| Formula | Symmetry | Method | Remark | Result |
|---|---|---|---|---|
| LiBaI3 | Cmcm | r2SCAN+rVV10 | - | unit cell volume 717.6 Å³; number of formula units Z 4 |
| orthorhombic Sc<sub>6</sub>InN<sub>7</sub> | Immm | DFT (PBE) | - | unit cell volume (28 atoms) 329.1 Å³ |
| trigonal cadmium sulphide (CdS) | P3<sub>2</sub>21 | PET-OMAD-S+D3(BJ) (machine-learned potential) | doubtful | unit cell volume (6 atoms) 114.1 Å³ |
| cubic Sc<sub>3</sub>Se<sub>3</sub>S | I4<sub>1</sub>32 | r2SCAN meta-GGA | - | unit cell volume 1233 Å³; number of formula units Z 8 |
| monoclinic SnGe<sub>2</sub>SSe<sub>5</sub> | Cm | r2SCAN+D3(BJ) | - | unit cell volume (Z = 2) 424.4 Å³ |
| triclinic In<sub>2</sub>SnTe<sub>5</sub> | P1 | r2SCAN meta-GGA | - | unit cell volume 324.2 Å³; number of atoms in the cell 8 |
| monoclinic BiSb<sub>3</sub>S<sub>2</sub>Te<sub>4</sub> | Cm | PET-MAD-S 1.6+D3(BJ) (machine-learned potential) | - | unit cell volume (Z = 2) 607.4 Å³ |
| L12 Ni<sub>3</sub>Sn | - | r2SCAN meta-GGA | - | unit cell volume (Z = 1) 50.16 Å³ |